| crystal | theory | critical temperature T$_c$ (Coulomb pseudopotential μ* = 0.10, 4f moments excluded) [K] | critical temperature T$_c$ (Coulomb pseudopotential μ* = 0.16, 4f moments excluded) [K] |
|---|---|---|---|
| ZrNiAl-type TbPdAl | DFT (r2SCAN) | 1.2 | 0.30 |